## ordered WSe0.5S1.5 (space group P-6m2), V(S) center, 2g (0, 0, 0.31)
r2SCAN+rVV10 with HSE06 band edges results
zero-phonon energy for hole capture at a centre of charge -1: 1.07 eV
Franck–Condon relaxation energy on hole trapping by the -1 charge state: 0.09 eV
mean phonon energy of the q → q + 1 hole-capture transition with q = -1: 22 meV
lower limit of the Huang-Rhys parameter for hole capture at q = -1: 4.1
classical activation energy for non-radiative capture of a hole by the defect with charge -1: 2.61 eV
emission maximum assuming radiative hole capture by a center of charge -1: 0.98 eV

## X2-Lu2SiO5 (space group C2/c), Zr on Lu's site, site 8f at 0.14 0.12 0.84
r2SCAN with HSE06 band edges results
zero-phonon energy for hole capture at a centre of charge 0: 5.29 eV
Franck–Condon relaxation energy on hole trapping by the 0 charge state: 1.24 eV
mean phonon energy of the q → q + 1 hole-capture transition with q = 0: 68 meV
lower limit of the Huang-Rhys parameter for hole capture at q = 0: 18.2
classical activation energy for non-radiative capture of a hole by the defect with charge 0: 3.30 eV
emission maximum assuming radiative hole capture by a center of charge 0: 4.05 eV

## 3C-SiC (space group F-43m), Y on Si's site
DD-RSH-CAM results
zero-phonon line energy E_ZPL for capture of an electron by the defect with charge 0: 1.30 eV
relaxation energy for electron capture in charge state 0: 0.53 eV
average phonon energy for electron capture in charge state 0: 71 meV
lower limit of the Huang-Rhys parameter for electron capture at q = 0: 7.5
classical electron capture barrier ΔEb (initial charge 0): 0.28 eV
emission peak energy for radiative electron capture in charge state 0: 0.77 eV

## wolframite-type ScTaO4, O(i) center
r2SCAN with HSE06 band edges results
zero-phonon energy for hole capture at a centre of charge -1: 2.97 eV
Franck–Condon relaxation energy on hole trapping by the -1 charge state: 2.15 eV